Calculated properties

formula, functional, remark, pressure in the simulation cell [GPa]
"glassy Si45C22N11H22 (at.%, density 2.372 g/cm³)", r²SCAN+rVV10, a learned potential made the glass, -2.3
"glassy Si64C20N8H8 (at.%, density 2.433 g/cm³)", r²SCAN+rVV10, a learned potential made the glass, -2.9